We ran r2SCAN on Ti3ZnC [Pm-3m] and found that its permittivity at 633 nm (ε1) is 7.9 and its permittivity at 633 nm (ε2) is 26. When Ti3GaN [Pm-3m] is calculated with r2SCAN, the permittivity at 633 nm (ε1) is 16 and the permittivity at 633 nm (ε2) is 19.